Calculated properties

C20H30N2O6P2 (P-1)
functional: r2SCAN+rVV10
formation energy relative to the convex hull: 168 meV/atom
cohesion energy: 4.65 eV/atom
density: 1.40 g cm⁻³